{"compound": "β-SnB4O7", "method": "G₀W₀@r2SCAN (with r2SCAN's spin-orbit coupling added)", "calculated minimum direct band gap (G0W0+SOC) [eV]": 6.58, "calculated energy of the minimum direct gap above Eg in G₀W₀ with SO coupling [eV]": 0.68}
{"compound": "CdZrN2", "space_group": "P3m1", "method": "G₀W₀@r2SCAN (with r2SCAN's spin-orbit coupling added)", "calculated minimum direct band gap (G0W0+SOC) [eV]": 2.18, "calculated energy of the minimum direct gap above Eg in G₀W₀ with SO coupling [eV]": 0.00}
{"compound": "Sr2TeF2", "space_group": "I4/mmm", "method": "G₀W₀@r2SCAN (with r2SCAN's spin-orbit coupling added)", "calculated minimum direct band gap (G0W0+SOC) [eV]": 4.30, "calculated energy of the minimum direct gap above Eg in G₀W₀ with SO coupling [eV]": 0.17}
{"compound": "Cs2Te3", "space_group": "No. 36", "method": "G₀W₀@r2SCAN (with r2SCAN's spin-orbit coupling added)", "calculated minimum direct band gap (G0W0+SOC) [eV]": 1.36, "calculated energy of the minimum direct gap above Eg in G₀W₀ with SO coupling [eV]": 0.00}